When K2PbPaS4 (space group P2/m) is calculated with r²SCAN+rVV10 shifted to the HSE06 gap, the calculated onset above band gap is 0.55 eV, the onset of direct absorption at 10 per μm is 4.68 eV, the direct absorption at 589 nm is 0.00 per μm and the efficiency of an ideal solar cell 0.5 μm thick by direct absorption is 9.0 %.